DFT results

- Hf2TiMoO8 [#10]: SevenNet-l3i5 (machine-learned potential) volume of the unit cell (12 atoms) 144.9 Å³
- Nb5O4 [#87]: DFT (PBEsol) volume of the unit cell (18 atoms) 207.2 Å³
- Hf2TiC3 [#71]: SevenNet-l3i5 (machine-learned potential) volume of the unit cell 142.0 Å³, number of formula units Z 2
- tantalum monoarsenide (TaAs) [#109]: MACE-MPA-0+D3(BJ) (machine-learned potential) volume of the unit cell (8 atoms) 135.7 Å³
- Ba(AsF6)2 [P-4m2]: r²SCAN+rVV10 volume of the unit cell (Z = 1) 237.0 Å³
- antifluorite sodium monosulfide: DFT-LDA volume of the unit cell (Z = 4) 260.9 Å³
- Cs2LuAgBr6 [#225]: r2SCAN meta-GGA volume of the unit cell (40 atoms) 1396 Å³, volume per atom 34.91 Å³
- Au2Sn3Pb [#224]: DFT (PBEsol) volume of the unit cell (Z = 2) 305.5 Å³, volume per atom 25.46 Å³
- LaYIn4 [Pmma]: r2SCAN meta-GGA volume of the unit cell (Z = 2) 325.3 Å³, volume per atom 27.11 Å³
- wolframite-type MgMoO4 [P2/c]: r²SCAN+U volume of the unit cell 130.6 Å³, number of atoms in the cell 12
- V2CN [#123]: DFT (PBE) volume of the unit cell 35.67 Å³, number of atoms in the cell 4, volume per atom 8.916 Å³
- Ni6AuZn5 [P2/m]: DFT (PBEsol) volume of the unit cell (12 atoms) 142.6 Å³